DFT results

* InP (100) (F-43m) on CdSnP2 (100) (I-42d), lattice match 2: r2SCAN+rVV10 with HSE06 band edges (remark: not checked against measurements) valence offset (film less substrate) -0.06 eV, conduction offset (film less substrate) 0.12 eV
* CaGeN2 (110) (I-42d) on RbTmO2 (0001) (R-3m), lattice match 2: r2SCAN+rVV10 with HSE06 band edges (remark: 4f levels left out) valence offset (film less substrate) -1.99 eV, conduction offset (film less substrate) -3.10 eV
* Al2O3 (0001) (R-3c) on InSe (0001) (R3m): r2SCAN+rVV10 with HSE06 band edges valence offset (film less substrate) -1.10 eV, conduction offset (film less substrate) 5.97 eV
* ZnRh2O4 (110) (Fd-3m) on InP (110) (F-43m): r2SCAN+rVV10 with HSE06 band edges valence offset (film less substrate) -0.655 eV, conduction offset (film less substrate) 0.897 eV
* Ar (100) (Fm-3m) on SmSF (001) (P4/nmm): r2SCAN+rVV10 with HSE06 band edges (remark: 4f levels left out) valence offset (film less substrate) -4.11 eV, conduction offset (film less substrate) 4.26 eV
* In6S7 (001) (P2_1/m) on MgTe (10-10) (P6_3mc): r2SCAN+rVV10 with HSE06 band edges valence offset (film less substrate) 0.326 eV, conduction offset (film less substrate) -2.08 eV
* Cu3TaS4 (100) (P-43m) on Ge (100) (Fd-3m), lattice match 2: r2SCAN+rVV10 with HSE06 band edges valence offset (film less substrate) -1.11 eV, conduction offset (film less substrate) 1.06 eV
* Y3Al5O12 (110) (Ia-3d) on SrS2 (112) (I4/mcm): r2SCAN+rVV10 with HSE06 band edges valence offset (film less substrate) -3.39 eV, conduction offset (film less substrate) 0.481 eV